DFT results

r²SCAN run on Ge1 Rh2 Y3 (Immm, no. 71) finished: density = 7.03 g/cm³, energy above competing phases = 115 meV/atom, cohesive energy = 5.34 eV/atom, states at Fermi level = 0.56 per eV per atom